Calculated properties

Co2HfIn (Fm-3m) by r²SCAN => ε2 at 0.5 eV excluding the intraband (Drude) term 20, ε2 at 0.75 eV excluding the intraband (Drude) term 18, ε2 at 1 eV excluding the intraband (Drude) term 19, ε2 at 1.25 eV excluding the intraband (Drude) term 17, ε2 at 1.5 eV excluding the intraband (Drude) term 15, ε2 at 2 eV excluding the intraband (Drude) term 17
orthorhombic Fr₃AuSn₄ (Pmmn) by r²SCAN => Au 5d electron count per atom (filled states) 9.7, mean energy of the filled gold 5d states measured from the valence band edge -3.78 eV, Sn 5s electron count per atom (filled states) 1.6, mean energy of the filled tin 5s states measured from the valence band edge -6.08 eV, Sn 5p electron count per atom (filled states) 2.9, mean energy of the filled tin 5p states measured from the valence band edge -1.53 eV